First-principles data

BiSrBaSbO6 (P-1, No. 2) by r²SCAN (remark: without LO-TO splitting) => highest optical phonon frequency at Γ 675 cm⁻¹
RuScYSi2 (I-4m2, No. 119) by r²SCAN => EFG tensor eigenvalue Vzz for Ru -0.92 ×10²¹ V/m², (Vxx − Vyy)/Vzz at the Ru site 0.00, absolute value of the nuclear quadrupole coupling constant of ruthenium 10.3 MHz, highest NQR transition frequency for Ru 3.09 MHz, EFG tensor eigenvalue Vzz for Si -2.74 ×10²¹ V/m², (Vxx − Vyy)/Vzz at the Si site 0.13
CsMgRhF6 (Imma) by r²SCAN => electron effective mass along a 1.0 m_0, electron mass parallel to the c-axis 30 m_0, b-axis electron effective mass 31 m_0
InAuSr4 (Pnma, No. 62) by r²SCAN => on-site magnetic moment m_In 0.07 μ_B
ZrBa4N4 (P-1, No. 2) by the study of doping limits (r2SCAN, against HSE06's band edges) => n-type doping limit below the conduction band minimum 0.17 eV, lowest Fermi level attainable by p-type doping, referenced to the VBM 0.73 eV, minimum of the electron and hole doping limits 0.17 eV
AuPt2Mg (P4/mmm, No. 123) by r²SCAN => C_abs/V of a small sphere in water (400–700 nm) 15 μm²/μm³, C_abs/V of a small sphere in water (700–1350 nm) 4.9 μm²/μm³
cubic Laves phase Co2Zr, -0.8% strain applied along the [001] axis by HISS => calculated band gap 0.00 eV
spinel Cr2HgSe4, neutral vacant Cr site, 28-atom supercell, elemental reference states by GGA-PBEsol => E_f 2.58 eV
Pt2CoW (I4/mmm, No. 139) by GGA-PBEsol => magnetization M 0.14 μB/atom
C8H9BCuF6N4 (P4/nbm, No. 125) by r2SCAN+rVV10 => Curie-Weiss temperature θCW -13 K
Ba2Y2S5 (P2/m) by r²SCAN => mass density 4.04 g/cm³, formation energy with respect to competing phases 70 meV per atom, crystal binding energy relative to isolated atoms 5.41 eV atom⁻¹
SnBa2F6 (Immm, No. 71) by GGA-PBEsol => transverse elastic wave velocity in the polycrystal 2.129 km s⁻¹, Debye temperature from elastic wave velocities 270.6 K
TiCdN2 (Pna2_1, No. 33), lattice fixed to that of ZnTiN2 by r²SCAN => mh* (harmonic average over directions) 1.308 m_0
Th3P4-type Zr3N4 by PBEsol, with HSE06's band energies => relative contribution of acoustic phonons to the resistivity for conduction electrons, to the nearest 5 per cent 10 %, electron momentum relaxation time 110 fs, best-axis electron mobility from a full-matrix-element calculation 450 cm²/Vs, n-type Seebeck coefficient magnitude predicted by that model for 10¹⁸ carriers/cm³ 380 uV/K, HSE06 electron DOS effective mass 0.64 m_0, weighted electron mobility μ(m*_DOS/me)^(3/2) 230 cm²/Vs
PtSi on 4H-SiC(000-1) by r²SCAN => interfacial energy γ 1.29 J m⁻²
CePdGa6 (P4/mmm), (102) surface, ending in Ga over Ga and Ga by r²SCAN => outward displacement of the outermost Ga atoms relative to the slab centre -0.46 angstrom
IrNi6V2 (C2/m, No. 12) by r²SCAN => nearest-neighbour V–Ni distance 2.44 angstrom, shortest Ni–Ni bond length 2.47 angstrom, nearest-neighbour Ni–Ir distance 2.53 angstrom
ScRbCs2F6 (Fm-3m, No. 225) by HSE => calculated band gap 8.82 eV
InCdAsS (R3m, No. 160) by r2SCAN+rVV10 => absolute value of the nuclear quadrupole coupling constant of sulfur 2.70 MHz, highest NQR transition frequency for S 1.35 MHz
Ag3SbSe2S2 (C2, No. 5), vanadium incorporated on the Sb sublattice, growth conditions giving the lowest defect formation energy by r2SCAN+rVV10 with HSE06 band edges => formation energy at the VBM for charge state +2 1.03 eV, formation energy at the VBM for charge state +1 0.62 eV, formation energy at the VBM for charge state 0 0.39 eV, formation energy at the VBM for charge state -1 2.00 eV
PdIrHf2 (Fm-3m, No. 225) by r²SCAN => real part ε1 of the complex permittivity for 633 nm light -8.6, imaginary part of the relative permittivity at 633 nm 8.6
NbBiO4 (I4_1/a, No. 88), holes by r2SCAN + spin-orbit coupling => thermopower at 900 K for a doping level of 1e+18 cm⁻³ 783 uV/K, thermopower at 900 K for a doping level of 1e+19 cm⁻³ 584 uV/K, thermopower at 900 K for a doping level of 1e+20 cm⁻³ 386 uV/K, thermopower at 900 K for a doping level of 1e+21 cm⁻³ 191 uV/K
Np2SrK2O7 (I4/mmm, No. 139), 237Np Mössbauer effect by r²SCAN => isomer shift at Np nuclei (NpAl2 standard) -36 mm/s
CuSiO3 (Pmma), +0.5% biaxial strain in the (001) plane by HSE06+D3(BJ) (remark: not the ground state) => lowest optical phonon frequency at Γ (imaginary shown as negative) 47.40 cm⁻¹
GeSe(001)/monoclinic BiVO4(010) junction by r2SCAN+rVV10 with HSE06 band edges => barrier height for holes going from GeSe to BiVO4 2.48 eV
CrNaGeSe3 (P2_1/m, No. 11) by r2SCAN+rVV10 => hull distance 17 meV per atom, crystal binding energy relative to isolated atoms 3.64 eV atom⁻¹, mass density 4.70 g/cm³
C14H16Cl2GaNP2S2 (P-1, No. 2) by r2SCAN+rVV10 => formation energy -0.22 eV atom⁻¹
Pb2CdSnSe4 (R3m) by GGA-PBEsol (remark: doubtful: the gap is so narrow that the bands may be crossed or inverted) => calculated band gap 0.13 eV
Sc5Pt4Sn (P4/mmm) by AM05 (remark: doubtful: it includes the strain energy of another functional's geometry) => formation energy -1.04 eV atom⁻¹
Pt3Sn contact to H-terminated diamond(100) by r²SCAN => interfacial energy γ 2.38 J m⁻²
Sc2S3 (R-3), neutral Sc vacancy (site 3 of 3), 30-atom cell by HSE (remark: doubtful: a hybrid seldom loses a moment, so this one has probably kept a false state from its start) => calculated largest energy gap near the Fermi level 2.088 eV, calculated HOMO-LUMO gap 0.000 eV, cell spin magnetic moment 0.000 μ_B, maximum atom-resolved spin moment 0.001 μ_B [observed: undoped Sc2S3 (Fddd): band gap = 2.8 eV]
ferroelectric RbH2PO4 (Fdd2, No. 43) by r²SCAN => electron Fröhlich coupling constant 3.37, electron polaron binding energy Ep 208 meV, polaron effective mass m*p (electron) 1.0 m_0, Fröhlich polaron coupling constant for holes 16.5, mean LO phonon frequency ωLO 59 meV